According to r2SCAN+rVV10 with HSE06 band edges, Zr on Y's site in BaY2Te4 [Pnma] (site 4c at 0.08 0.25 0.9, in the growth that favours it most) (remark: further charges may be stable) has an energy of formation for net charge +1 with the electron chemical potential at the VBM of -0.67 eV, an energy of formation for net charge 0 with the electron chemical potential at the VBM of 0.43 eV and an energy of formation for net charge -1 with the electron chemical potential at the VBM of 2.14 eV.

At the PET-MAD-S 1.6 (machine-learned potential) level, Zr2GeC [R-3m, no. 166] shows an average volume per atom of 16.6 Å³ per atom.

At the DFT (r2SCAN) level, Ta2Mn3Ru [P63/mmc] shows a net magnetization of 0.00 μ_B/atom.

At the r2SCAN+U level, ScVF6 [Fm-3m] shows a band gap pressure coefficient of -10.6 meV/GPa, a calculated bandgap volume deformation potential α_V of 1.12 eV, a calculated derivative of the smallest direct gap with respect to ln V of 0.72 eV, a volume scaling exponent of the magnetic moment of 0.07 and a bulk modulus −V(∂P/∂V) of 106 GPa.

At the r2SCAN+rVV10 level, La3Se2S [Immm, no. 71] shows a spectral width of the indefinite-permittivity range of 0.00 eV and an average interband dielectric loss factor ε″ over the 800–2500 nm band of 6.2.

At the r2SCAN+rVV10 level, Ag4Sn2Se5 [R-3m, no. 166] shows an electronic DOS at the Fermi energy of 0.49 per eV per atom.

At the DFT (r2SCAN) level, TaNbNi6 [P4/mmm] shows a volumetric mass density of 10.80 g cm⁻³, a decomposition energy ΔE_d (compound minus competing phases) of 4 meV/atom, an E_coh per atom of 5.60 eV per atom and a DOS at E_F of 0.37 per eV per atom.

At the r2SCAN+U level, the (100) face of AgFe(SeO3)2 [Pna21, no. 33] (top layer O, then O, Se, O and Ag) shows a surface energy σ of 0.79 J m-2.